{"formula": "ordered Rb0.5Li0.5Br", "sg": "Cmcm, #63", "case": "conduction-band electrons", "xc": "HSE06 + spin-orbit coupling", "Seebeck coefficient S at T = 900 K and doping concentration 1e+18 cm⁻³ [μV K⁻¹]": -511, "Seebeck coefficient S at T = 900 K and doping concentration 1e+19 cm⁻³ [μV K⁻¹]": -315, "Seebeck coefficient S at T = 900 K and doping concentration 1e+20 cm⁻³ [μV K⁻¹]": -138}
{"formula": "AlPO4", "sg": "I-4, #82", "case": "conduction-band electrons", "xc": "r2SCAN + spin-orbit coupling", "Seebeck coefficient S at T = 900 K and doping concentration 1e+18 cm⁻³ [μV K⁻¹]": -562, "Seebeck coefficient S at T = 900 K and doping concentration 1e+19 cm⁻³ [μV K⁻¹]": -365, "Seebeck coefficient S at T = 900 K and doping concentration 1e+20 cm⁻³ [μV K⁻¹]": -179}
{"formula": "Sr3InP3", "sg": "Pnma", "case": "holes", "xc": "r2SCAN + spin-orbit coupling", "remark": "The undoped crystal's own electrons and holes change the coefficient by 10 μV/K or more up to 10¹⁸ per cm³ at 900 K, and the second set's often at heavier doping and lower temperature too. Those values hang on the gap, and on giving electrons and holes the same relaxation time. r2SCAN usually makes a gap too narrow. HSE06 gives these bands a gap of 1.42 eV", "Seebeck coefficient S at T = 900 K and doping concentration 1e+18 cm⁻³ [μV K⁻¹]": 594, "Seebeck coefficient S at T = 900 K and doping concentration 1e+19 cm⁻³ [μV K⁻¹]": 471, "Seebeck coefficient S at T = 900 K and doping concentration 1e+20 cm⁻³ [μV K⁻¹]": 282, "Seebeck coefficient S at T = 900 K and doping concentration 1e+21 cm⁻³ [μV K⁻¹]": 138}
{"formula": "Th3Sb4", "sg": "I-43d", "case": "holes", "xc": "r2SCAN + spin-orbit coupling", "remark": "The undoped crystal's own electrons and holes change the coefficient by 10 μV/K or more up to 10¹⁹ per cm³ at 300 K, up to 10²⁰ at 600 K and up to 10²⁰ at 900 K, and the second set's often at heavier doping and lower temperature too. Those values hang on the gap, and on giving electrons and holes the same relaxation time. r2SCAN usually makes a gap too narrow. HSE06 gives these bands a gap of 0.07 eV", "Seebeck coefficient S at T = 900 K and doping concentration 1e+18 cm⁻³ [μV K⁻¹]": 6, "Seebeck coefficient S at T = 900 K and doping concentration 1e+19 cm⁻³ [μV K⁻¹]": 17, "Seebeck coefficient S at T = 900 K and doping concentration 1e+20 cm⁻³ [μV K⁻¹]": 118, "Seebeck coefficient S at T = 900 K and doping concentration 1e+21 cm⁻³ [μV K⁻¹]": 129}
{"formula": "rosiaite-type CaSb2O6", "case": "hole carriers", "xc": "HSE06 + spin-orbit coupling", "remark": "The holes are so heavy that they may hop rather than move in bands, which the calculation assumes", "Seebeck coefficient S at T = 900 K and doping concentration 1e+18 cm⁻³ [μV K⁻¹]": 901, "Seebeck coefficient S at T = 900 K and doping concentration 1e+19 cm⁻³ [μV K⁻¹]": 703, "Seebeck coefficient S at T = 900 K and doping concentration 1e+20 cm⁻³ [μV K⁻¹]": 504, "Seebeck coefficient S at T = 900 K and doping concentration 1e+21 cm⁻³ [μV K⁻¹]": 307}
{"formula": "BaBiO2Cl", "sg": "Cmcm, #63", "case": "conduction-band electrons", "xc": "HSE06 + spin-orbit coupling", "Seebeck coefficient S at T = 900 K and doping concentration 1e+18 cm⁻³ [μV K⁻¹]": -712, "Seebeck coefficient S at T = 900 K and doping concentration 1e+19 cm⁻³ [μV K⁻¹]": -514, "Seebeck coefficient S at T = 900 K and doping concentration 1e+20 cm⁻³ [μV K⁻¹]": -316, "Seebeck coefficient S at T = 900 K and doping concentration 1e+21 cm⁻³ [μV K⁻¹]": -125}
{"formula": "cubic Bi2Sn2O7", "case": "hole carriers", "xc": "HSE06 + spin-orbit coupling", "Seebeck coefficient S at T = 900 K and doping concentration 1e+18 cm⁻³ [μV K⁻¹]": 842, "Seebeck coefficient S at T = 900 K and doping concentration 1e+19 cm⁻³ [μV K⁻¹]": 644, "Seebeck coefficient S at T = 900 K and doping concentration 1e+20 cm⁻³ [μV K⁻¹]": 445, "Seebeck coefficient S at T = 900 K and doping concentration 1e+21 cm⁻³ [μV K⁻¹]": 242}
{"formula": "ordered Ga1.75Al0.25O3", "sg": "P-1, #2", "case": "hole carriers", "xc": "r2SCAN + spin-orbit coupling", "Seebeck coefficient S at T = 900 K and doping concentration 1e+18 cm⁻³ [μV K⁻¹]": 835, "Seebeck coefficient S at T = 900 K and doping concentration 1e+19 cm⁻³ [μV K⁻¹]": 636, "Seebeck coefficient S at T = 900 K and doping concentration 1e+20 cm⁻³ [μV K⁻¹]": 438, "Seebeck coefficient S at T = 900 K and doping concentration 1e+21 cm⁻³ [μV K⁻¹]": 241}
{"formula": "NaHoS2", "sg": "R-3m, #166", "case": "conduction-band electrons", "xc": "r2SCAN + spin-orbit coupling", "Seebeck coefficient S at T = 900 K and doping concentration 1e+18 cm⁻³ [μV K⁻¹]": -680, "Seebeck coefficient S at T = 900 K and doping concentration 1e+19 cm⁻³ [μV K⁻¹]": -482, "Seebeck coefficient S at T = 900 K and doping concentration 1e+20 cm⁻³ [μV K⁻¹]": -288, "Seebeck coefficient S at T = 900 K and doping concentration 1e+21 cm⁻³ [μV K⁻¹]": -119}
{"formula": "AgBiSnS3", "sg": "P21/m", "case": "electrons", "xc": "HSE06 + spin-orbit coupling", "Seebeck coefficient S at T = 900 K and doping concentration 1e+18 cm⁻³ [μV K⁻¹]": -686, "Seebeck coefficient S at T = 900 K and doping concentration 1e+19 cm⁻³ [μV K⁻¹]": -505, "Seebeck coefficient S at T = 900 K and doping concentration 1e+20 cm⁻³ [μV K⁻¹]": -310, "Seebeck coefficient S at T = 900 K and doping concentration 1e+21 cm⁻³ [μV K⁻¹]": -130}
{"formula": "SrZn(OH)4·H2O", "sg": "P-1, #2", "case": "hole carriers", "xc": "r2SCAN + spin-orbit coupling", "remark": "The holes are so heavy that they may hop rather than move in bands, which the calculation assumes", "Seebeck coefficient S at T = 900 K and doping concentration 1e+18 cm⁻³ [μV K⁻¹]": 860, "Seebeck coefficient S at T = 900 K and doping concentration 1e+19 cm⁻³ [μV K⁻¹]": 661, "Seebeck coefficient S at T = 900 K and doping concentration 1e+20 cm⁻³ [μV K⁻¹]": 463, "Seebeck coefficient S at T = 900 K and doping concentration 1e+21 cm⁻³ [μV K⁻¹]": 264}
{"formula": "antiperovskite Ho3AlC", "case": "hole carriers", "xc": "r2SCAN + spin-orbit coupling", "remark": "The undoped crystal's own electrons and holes change the coefficient by 10 μV/K or more up to 10²⁰ per cm³ at 300 K, up to 10²¹ at 600 K and up to 10²¹ at 900 K, and the second set's often at heavier doping and lower temperature too. Those values, of which some even have their sign reversed, hang on the overlap, and on giving electrons and holes the same relaxation time. r2SCAN can close a real gap. In the DFT code and without spin-orbit coupling, HSE06 gives these bands no gap", "Seebeck coefficient S at T = 900 K and doping concentration 1e+18 cm⁻³ [μV K⁻¹]": -24, "Seebeck coefficient S at T = 900 K and doping concentration 1e+19 cm⁻³ [μV K⁻¹]": -23, "Seebeck coefficient S at T = 900 K and doping concentration 1e+20 cm⁻³ [μV K⁻¹]": -10, "Seebeck coefficient S at T = 900 K and doping concentration 1e+21 cm⁻³ [μV K⁻¹]": 84}
{"formula": "anti-K2NiF4-type K4OBr2", "case": "hole carriers", "xc": "r2SCAN + spin-orbit coupling", "Seebeck coefficient S at T = 900 K and doping concentration 1e+18 cm⁻³ [μV K⁻¹]": 796, "Seebeck coefficient S at T = 900 K and doping concentration 1e+19 cm⁻³ [μV K⁻¹]": 604, "Seebeck coefficient S at T = 900 K and doping concentration 1e+20 cm⁻³ [μV K⁻¹]": 406, "Seebeck coefficient S at T = 900 K and doping concentration 1e+21 cm⁻³ [μV K⁻¹]": 205}
{"formula": "K4BeAs2", "sg": "R-3m, #166", "case": "hole carriers", "xc": "HSE06 + spin-orbit coupling", "remark": "The holes are so heavy that they may hop rather than move in bands, which the calculation assumes", "Seebeck coefficient S at T = 900 K and doping concentration 1e+18 cm⁻³ [μV K⁻¹]": 820, "Seebeck coefficient S at T = 900 K and doping concentration 1e+19 cm⁻³ [μV K⁻¹]": 627, "Seebeck coefficient S at T = 900 K and doping concentration 1e+20 cm⁻³ [μV K⁻¹]": 428, "Seebeck coefficient S at T = 900 K and doping concentration 1e+21 cm⁻³ [μV K⁻¹]": 225}
{"formula": "CsK2PdF5", "sg": "P4/mbm, #127", "case": "hole carriers", "xc": "r2SCAN + spin-orbit coupling", "remark": "The holes are so heavy that they may hop rather than move in bands, which the calculation assumes", "Seebeck coefficient S at T = 900 K and doping concentration 1e+18 cm⁻³ [μV K⁻¹]": 898, "Seebeck coefficient S at T = 900 K and doping concentration 1e+19 cm⁻³ [μV K⁻¹]": 702, "Seebeck coefficient S at T = 900 K and doping concentration 1e+20 cm⁻³ [μV K⁻¹]": 503, "Seebeck coefficient S at T = 900 K and doping concentration 1e+21 cm⁻³ [μV K⁻¹]": 304}
{"formula": "Mg4TiN4", "sg": "P-1, #2", "case": "hole carriers", "xc": "r2SCAN + spin-orbit coupling", "Seebeck coefficient S at T = 900 K and doping concentration 1e+18 cm⁻³ [μV K⁻¹]": 822, "Seebeck coefficient S at T = 900 K and doping concentration 1e+19 cm⁻³ [μV K⁻¹]": 624, "Seebeck coefficient S at T = 900 K and doping concentration 1e+20 cm⁻³ [μV K⁻¹]": 426, "Seebeck coefficient S at T = 900 K and doping concentration 1e+21 cm⁻³ [μV K⁻¹]": 230}
{"formula": "NdOBr", "sg": "P4/nmm", "case": "holes", "xc": "r2SCAN + spin-orbit coupling", "Seebeck coefficient S at T = 900 K and doping concentration 1e+18 cm⁻³ [μV K⁻¹]": 763, "Seebeck coefficient S at T = 900 K and doping concentration 1e+19 cm⁻³ [μV K⁻¹]": 565, "Seebeck coefficient S at T = 900 K and doping concentration 1e+20 cm⁻³ [μV K⁻¹]": 368, "Seebeck coefficient S at T = 900 K and doping concentration 1e+21 cm⁻³ [μV K⁻¹]": 180}
{"formula": "AgAsS", "sg": "Pnma, #62", "case": "hole carriers", "xc": "r2SCAN + spin-orbit coupling", "remark": "The undoped crystal's own electrons and holes change the coefficient by 10 μV/K or more up to 10¹⁸ per cm³ at 300 K, up to 10¹⁹ at 600 K and up to 10²⁰ at 900 K, and the second set's often at heavier doping and lower temperature too. Those values, of which some even have their sign reversed, hang on the gap, and on giving electrons and holes the same relaxation time. r2SCAN usually makes a gap too narrow. HSE06 gives these bands a gap of 0.60 eV", "Seebeck coefficient S at T = 900 K and doping concentration 1e+18 cm⁻³ [μV K⁻¹]": -69, "Seebeck coefficient S at T = 900 K and doping concentration 1e+19 cm⁻³ [μV K⁻¹]": -41, "Seebeck coefficient S at T = 900 K and doping concentration 1e+20 cm⁻³ [μV K⁻¹]": 117, "Seebeck coefficient S at T = 900 K and doping concentration 1e+21 cm⁻³ [μV K⁻¹]": 100}
{"formula": "ordered Sr0.25Ca0.75HfO3", "sg": "Pm, #6", "case": "conduction-band electrons", "xc": "HSE06 + spin-orbit coupling", "Seebeck coefficient S at T = 900 K and doping concentration 1e+18 cm⁻³ [μV K⁻¹]": -680, "Seebeck coefficient S at T = 900 K and doping concentration 1e+19 cm⁻³ [μV K⁻¹]": -483, "Seebeck coefficient S at T = 900 K and doping concentration 1e+20 cm⁻³ [μV K⁻¹]": -293, "Seebeck coefficient S at T = 900 K and doping concentration 1e+21 cm⁻³ [μV K⁻¹]": -140}
{"formula": "In2SeS2", "sg": "P-3m1, #164", "case": "conduction-band electrons", "xc": "r2SCAN + spin-orbit coupling", "remark": "The undoped crystal's own electrons and holes change the coefficient by 10 μV/K or more up to 10¹⁸ per cm³ at 600 K and up to 10¹⁹ at 900 K, and the second set's often at heavier doping and lower temperature too. Those values hang on the gap, and on giving electrons and holes the same relaxation time. r2SCAN usually makes a gap too narrow. HSE06 gives these bands a gap of 1.02 eV", "Seebeck coefficient S at T = 900 K and doping concentration 1e+18 cm⁻³ [μV K⁻¹]": -266, "Seebeck coefficient S at T = 900 K and doping concentration 1e+19 cm⁻³ [μV K⁻¹]": -332, "Seebeck coefficient S at T = 900 K and doping concentration 1e+20 cm⁻³ [μV K⁻¹]": -192, "Seebeck coefficient S at T = 900 K and doping concentration 1e+21 cm⁻³ [μV K⁻¹]": -64}
{"formula": "ordered Mg0.2Cd0.8S", "sg": "R3m, #160", "case": "conduction-band electrons", "xc": "HSE06 + spin-orbit coupling", "Seebeck coefficient S at T = 900 K and doping concentration 1e+18 cm⁻³ [μV K⁻¹]": -430, "Seebeck coefficient S at T = 900 K and doping concentration 1e+19 cm⁻³ [μV K⁻¹]": -237, "Seebeck coefficient S at T = 900 K and doping concentration 1e+20 cm⁻³ [μV K⁻¹]": -81}
{"formula": "Mg2Nb2O7", "sg": "P-1", "case": "holes", "xc": "HSE06 + spin-orbit coupling", "Seebeck coefficient S at T = 900 K and doping concentration 1e+18 cm⁻³ [μV K⁻¹]": 808, "Seebeck coefficient S at T = 900 K and doping concentration 1e+19 cm⁻³ [μV K⁻¹]": 610, "Seebeck coefficient S at T = 900 K and doping concentration 1e+20 cm⁻³ [μV K⁻¹]": 412, "Seebeck coefficient S at T = 900 K and doping concentration 1e+21 cm⁻³ [μV K⁻¹]": 215}
{"formula": "Ag2GeTe2Se", "sg": "Cmc2_1, #36", "case": "conduction-band electrons", "xc": "r2SCAN + spin-orbit coupling", "remark": "The undoped crystal's own electrons and holes change the coefficient by 10 μV/K or more up to 10¹⁹ per cm³ at 600 K and up to 10²⁰ at 900 K, and the second set's often at heavier doping and lower temperature too. Those values hang on the gap, and on giving electrons and holes the same relaxation time. r2SCAN usually makes a gap too narrow. HSE06 gives these bands a gap of 0.53 eV", "Seebeck coefficient S at T = 900 K and doping concentration 1e+18 cm⁻³ [μV K⁻¹]": -77, "Seebeck coefficient S at T = 900 K and doping concentration 1e+19 cm⁻³ [μV K⁻¹]": -108, "Seebeck coefficient S at T = 900 K and doping concentration 1e+20 cm⁻³ [μV K⁻¹]": -176, "Seebeck coefficient S at T = 900 K and doping concentration 1e+21 cm⁻³ [μV K⁻¹]": -93}
{"formula": "ordered Cd0.5Zn0.5Se0.5S0.5", "sg": "P3m1, #156", "case": "hole carriers", "xc": "HSE06 + spin-orbit coupling", "Seebeck coefficient S at T = 900 K and doping concentration 1e+18 cm⁻³ [μV K⁻¹]": 639, "Seebeck coefficient S at T = 900 K and doping concentration 1e+19 cm⁻³ [μV K⁻¹]": 442, "Seebeck coefficient S at T = 900 K and doping concentration 1e+20 cm⁻³ [μV K⁻¹]": 256, "Seebeck coefficient S at T = 900 K and doping concentration 1e+21 cm⁻³ [μV K⁻¹]": 118}
{"formula": "BaAu2P4", "sg": "Fddd, #70", "case": "conduction-band electrons", "xc": "r2SCAN + spin-orbit coupling", "remark": "The undoped crystal's own electrons and holes change the coefficient by 10 μV/K or more up to 10¹⁹ per cm³ at 600 K and up to 10²⁰ at 900 K, and the second set's often at heavier doping and lower temperature too. Those values, of which some even have their sign reversed, hang on the gap, and on giving electrons and holes the same relaxation time. r2SCAN usually makes a gap too narrow. HSE06 gives these bands a gap of 0.74 eV", "Seebeck coefficient S at T = 900 K and doping concentration 1e+18 cm⁻³ [μV K⁻¹]": 135, "Seebeck coefficient S at T = 900 K and doping concentration 1e+19 cm⁻³ [μV K⁻¹]": -36, "Seebeck coefficient S at T = 900 K and doping concentration 1e+20 cm⁻³ [μV K⁻¹]": -290, "Seebeck coefficient S at T = 900 K and doping concentration 1e+21 cm⁻³ [μV K⁻¹]": -130}
{"formula": "CdIn2SiAs4", "sg": "I-42m", "case": "holes", "xc": "HSE06 + spin-orbit coupling", "Seebeck coefficient S at T = 900 K and doping concentration 1e+18 cm⁻³ [μV K⁻¹]": 641, "Seebeck coefficient S at T = 900 K and doping concentration 1e+19 cm⁻³ [μV K⁻¹]": 460, "Seebeck coefficient S at T = 900 K and doping concentration 1e+20 cm⁻³ [μV K⁻¹]": 271, "Seebeck coefficient S at T = 900 K and doping concentration 1e+21 cm⁻³ [μV K⁻¹]": 119}
{"formula": "ordered BeSe0.5S0.5", "sg": "I-42d, #122", "case": "hole carriers", "xc": "HSE06 + spin-orbit coupling", "Seebeck coefficient S at T = 900 K and doping concentration 1e+18 cm⁻³ [μV K⁻¹]": 695, "Seebeck coefficient S at T = 900 K and doping concentration 1e+19 cm⁻³ [μV K⁻¹]": 498, "Seebeck coefficient S at T = 900 K and doping concentration 1e+20 cm⁻³ [μV K⁻¹]": 305, "Seebeck coefficient S at T = 900 K and doping concentration 1e+21 cm⁻³ [μV K⁻¹]": 143}
{"formula": "ordered Hf0.25Zr0.75O2", "sg": "P-1, #2", "case": "hole carriers", "xc": "HSE06 + spin-orbit coupling", "Seebeck coefficient S at T = 900 K and doping concentration 1e+18 cm⁻³ [μV K⁻¹]": 777, "Seebeck coefficient S at T = 900 K and doping concentration 1e+19 cm⁻³ [μV K⁻¹]": 579, "Seebeck coefficient S at T = 900 K and doping concentration 1e+20 cm⁻³ [μV K⁻¹]": 381, "Seebeck coefficient S at T = 900 K and doping concentration 1e+21 cm⁻³ [μV K⁻¹]": 183}
{"formula": "Sr2GeSe2S2", "sg": "Ama2, #40", "case": "hole carriers", "xc": "r2SCAN + spin-orbit coupling", "Seebeck coefficient S at T = 900 K and doping concentration 1e+18 cm⁻³ [μV K⁻¹]": 760, "Seebeck coefficient S at T = 900 K and doping concentration 1e+19 cm⁻³ [μV K⁻¹]": 562, "Seebeck coefficient S at T = 900 K and doping concentration 1e+20 cm⁻³ [μV K⁻¹]": 364, "Seebeck coefficient S at T = 900 K and doping concentration 1e+21 cm⁻³ [μV K⁻¹]": 172}
{"formula": "ordered Mg0.5Cd0.5Te", "sg": "Pmn2_1, #31", "case": "conduction-band electrons", "xc": "HSE06 + spin-orbit coupling", "Seebeck coefficient S at T = 900 K and doping concentration 1e+18 cm⁻³ [μV K⁻¹]": -406, "Seebeck coefficient S at T = 900 K and doping concentration 1e+19 cm⁻³ [μV K⁻¹]": -217, "Seebeck coefficient S at T = 900 K and doping concentration 1e+20 cm⁻³ [μV K⁻¹]": -88}
{"formula": "BTe", "sg": "R-3m, #166", "case": "hole carriers", "xc": "r2SCAN + spin-orbit coupling", "Seebeck coefficient S at T = 900 K and doping concentration 1e+18 cm⁻³ [μV K⁻¹]": 603, "Seebeck coefficient S at T = 900 K and doping concentration 1e+19 cm⁻³ [μV K⁻¹]": 406, "Seebeck coefficient S at T = 900 K and doping concentration 1e+20 cm⁻³ [μV K⁻¹]": 220, "Seebeck coefficient S at T = 900 K and doping concentration 1e+21 cm⁻³ [μV K⁻¹]": 68}
{"formula": "YWN3", "sg": "Ama2, #40", "case": "conduction-band electrons", "xc": "HSE06 + spin-orbit coupling", "Seebeck coefficient S at T = 900 K and doping concentration 1e+18 cm⁻³ [μV K⁻¹]": -650, "Seebeck coefficient S at T = 900 K and doping concentration 1e+19 cm⁻³ [μV K⁻¹]": -452, "Seebeck coefficient S at T = 900 K and doping concentration 1e+20 cm⁻³ [μV K⁻¹]": -254, "Seebeck coefficient S at T = 900 K and doping concentration 1e+21 cm⁻³ [μV K⁻¹]": -74}